First-principles data

Q: What does an optimally tuned hybrid (PBE-based) give for Ba6In2O8(O2) (I4/m)?
A: The tuned fraction of short-range exact exchange is 33.0 % and the spread of the WF selected for tuning is 1.78 Å².